Simulation summary

Crystal & Space group & Method & Total spin moment [μB/formula unit] \\
\hline
V5P6O24Te & P1 & r²SCAN+U & 3.00 \\
CuCrTe$_{2}$ (copper chromium telluride) & Fd$\bar{3}$m, cubic & r²SCAN & 3.13 \\
rubidium metavanadate & Pbcm, orthorhombic & r²SCAN+rVV10 & 0.00 \\
BaCaBi3 & Pnna & r²SCAN+rVV10 & 0.00 \\